Simulation summary

Compound; Symmetry; Case; Functional; Remark; Result
MgSnO3; P4mm; -; r²SCAN; doubtful; harmonic mean of the directional hole effective masses 2.459 m0
Fe2Sn13; P-1; -; HSE06; -; theoretical band gap E_g 0.00 eV
Pd(NO3)2·2H2O; P2_1/c; -; r2SCAN+rVV10; -; ΔE_f -0.65 eV/atom
F6LiRb2Zn; R-3m; -; r²SCAN; -; "closest Zn–F contact distance 1.92 angstrom; closest Li–F contact distance 1.98 angstrom; closest Rb–F contact distance 2.92 angstrom"
BiN2Sc3; P6_3/mmc; -; r²SCAN; -; "ε_1 at 633 nm -4.0; imaginary permittivity ε″ at 633 nm 9.2"
LaNNi; P4_2/mmc; -; r²SCAN; -; ΔE_f -0.95 eV/atom
ditungsten trinitride (W2N3); -; O substitutional on N (3-fold site) in a sheet, 1 in 21; r²SCAN; -; WF 7.19 eV
BLa3N2O3(001) slab; Pnma; top layer La, then O; r²SCAN; -; surface energy γ 1.34 J m⁻²